Computed values

Formula  Space group  Functional  Unit cell volume [Å³]  Number of atoms in the cell
Gd2Mn2I  P6_3/mmc  r²SCAN+rVV10  250.9  10